At the MACE-MPA-0 (machine-learned potential) level, Mo₂W₃Nb₄ [P3̄m1] shows a cell volume V of 151.8 Å³, a number of atoms in the cell of 9 and a volume per atom of 16.87 Å³.
At the optPBE-vdW level, Sr3Zn3SiGe2 [R32] shows a unit cell volume (hexagonal axes) of 677.0 Å³ and a number of formula units Z of 3.
At the hybrid DFT (HSE06) level, AlB2-type VB₂ [P6/mmm] shows a cell volume of 22.85 Å³, a number of atoms in the cell of 3 and a volume per atom of 7.618 Å³.
According to HISS, Zn₂AuCa₂ [Immm] has a conventional cell volume of 233.0 Å³, a number of formula units Z of 2 and a volume per atom of 23.30 Å³.
According to DFT (PBEsol), GaAlSTe2 [Cc] has a unit cell volume of 563.0 Å³ and a number of formula units Z of 4.
According to DFT (PBE), Nb₂TaC₃ [Cm] has a cell volume of 140.0 Å³ and a number of formula units Z of 2.
At the SevenNet-l3i5 (machine-learned potential) level, Zr₃GeO₈ [Immm] shows a unit cell volume of 297.5 Å³ and a number of formula units Z of 2.
At the DFT (PBEsol) level, chalcopyrite NaPN₂ [I4̄2d] shows a unit cell volume of 172.9 Å³ and a number of formula units Z of 4.
At the r2SCAN+rVV10 level, CaCdSi₂O₈H₄ [P1] shows a conventional cell volume of 152.2 Å³ and a number of atoms in the cell of 16.
At the r2SCAN+rVV10 level, ordered CsK₂As₀.₅P₀.₅ [P4/mmm] shows a conventional cell volume of 267.0 Å³ and a number of atoms in the cell of 8.
According to DFT (PBEsol), TlBeCl₃ [C2/m] has a cell volume of 489.2 Å³ and a number of atoms in the cell of 20.
At the r2SCAN+rVV10 level, Tl₃LiCl₆ [P2₁/c] shows a unit-cell volume of 512.8 Å³ and a number of atoms in the cell of 20.
At the DFT (r2SCAN) level, C14 Cr₂Hf shows a conventional cell volume (12 atoms) of 175.7 Å³ and a volume per atom of 14.64 Å³.
According to HISS, La2CuPS5 [Ima2] has a cell volume of 753.3 Å³ and a number of formula units Z of 4.
At the MACE-MPA-0 (machine-learned potential) level, Pd₄Cr [I4/m] (remark: not the ground state) shows a unit cell volume (Z = 2) of 152.0 Å³ and a volume per atom of 15.20 Å³.
According to hybrid DFT (HSE06), PtBa [Fm3̄m] has a volume of the unit cell (8 atoms) of 264.6 Å³ and a volume per atom of 33.07 Å³.